Computed values

| formula | symmetry | functional | lightness (L*) | colour parameter a* | CIELAB b* (+ yellow, − blue) | colour coordinate C* (CIELAB) |
|---|---|---|---|---|---|---|
| Zr3SbSe8 | R-3m | r²SCAN+rVV10 | 67 | 2 | 3 | 4 |